Mg$_4$PBr$_5$ (space group No. 189) by PBE => volume of the conventional unit cell (Z = 1) 291.1 Å³, volume per atom 29.11 Å³